Calculated properties

TaNi3S4 (P-43m, no. 215)
functional: r2SCAN
colour CIELAB (L*): 48
colour CIELAB (a*): 2
colour CIELAB (b*): -20
colour CIELAB (C*): 20

Hf4Ni3Cu (Pmm2, no. 25)
functional: r2SCAN
states at the Fermi level per eV per atom of its element (Hf 5d): 0.76
states at the Fermi level per eV per atom of its element (Ni 3d): 0.25
states at the Fermi level per eV per atom of its element (Cu 3d): 0.13